Calculated properties

crystal, space group, method, result
Fe-Pt-Zn compound FePt2Zn, P4/mmm, SevenNet-0 (machine-learned potential), unit cell volume (4 atoms) 57.95 Å³
Ge7Si, R3, GFN1-xTB (tight binding), unit-cell volume (hexagonal axes) 533.3 Å³; number of formula units Z 3
MgSeO4 (magnesium selenate), I41/a, DFT (r2SCAN), volume of the conventional unit cell 255.8 Å³; number of atoms in the cell 24; volume per atom 10.66 Å³
indium gallium oxide (In3GaO6), R3, DFT (PBE), cell volume V (hexagonal axes) 372.3 Å³; number of atoms in the cell 30; volume per atom 12.41 Å³
CNTiZr, P4/mmm, DFT (PBEsol), volume of the conventional unit cell (4 atoms) 44.49 Å³
cubic Heusler Mn3Ge, Fm-3m, PET-OMat-S (machine-learned potential), unit cell volume (Z = 4) 188.5 Å³
In2MgPSb, P63mc, DFT (PBE), unit cell volume 269.3 Å³; number of formula units Z 2; volume per atom 26.93 Å³
NiSb3, Im-3, DFT (r2SCAN), unit cell volume 775.4 Å³; number of atoms in the cell 32; volume per atom 24.23 Å³
titanium zirconium sulfide (TiZrS4), Cm, rVV10, unit cell volume 260.4 Å³; number of formula units Z 2
CdS2Te3Zn4, Cm, PET-OMAD-S (machine-learned potential), unit-cell volume 505.1 Å³; number of atoms in the cell 20; volume per atom 25.25 Å³
scandium zirconium nitride (Sc2ZrN3), Immm, rev-vdW-DF2, conventional cell volume 138.5 Å³; number of atoms in the cell 12
Na-Ca compound NaCa, P4/mmm, DFT (PBEsol), volume of the unit cell (Z = 1) 76.31 Å³
tantalum boride (TaB3), R-3m, DFT (r2SCAN), unit-cell volume (hexagonal axes) 214.3 Å³; number of atoms in the cell 24
AsSiTe2Zr2, P-4m2, r²SCAN+D3(BJ), volume of the unit cell 138.3 Å³; number of formula units Z 1
In2HgTe2, P21/m, DFT-LDA, cell volume V (Z = 2) 290.2 Å³
potassium scandium fluoride (K2ScF5), P4/mmm, optB88-vdW, cell volume (8 atoms) 149.0 Å³
Ti-Ni-Zn compound Ti3Ni2Zn3, P4/mmm, DFT (r2SCAN), unit cell volume 112.8 Å³; number of atoms in the cell 8
Gd3Pt5Pd2As4, C2/m, PBE+U, cell volume 524.4 Å³; number of formula units Z 2
niobium molybdenum rhenium sulfide (NbMo2ReS8), P-6m2, PBE+D3(BJ), volume of the conventional unit cell 210.4 Å³; number of atoms in the cell 12
titanium tin fluoride (TiSnF6), Cc, DFT (r2SCAN), conventional cell volume 472.0 Å³; number of atoms in the cell 32
Ba-La-Au compound BaLaAu4, Cmmm, hybrid DFT (HSE06), volume of the conventional unit cell 321.8 Å³; number of formula units Z 2; volume per atom 26.82 Å³
nickel palladium telluride (Ni2Pd7Te), C2/m, DFT (r2SCAN), volume of the unit cell 298.8 Å³; number of formula units Z 2
tin silicide (Sn3Si5), C2/c, DFT (PBE), volume of the conventional unit cell (32 atoms) 823.4 Å³; volume per atom 25.73 Å³
cesium potassium lanthanum telluride (Cs2KLa3Te6), C2/m, DFT (PBEsol), conventional cell volume (24 atoms) 974.6 Å³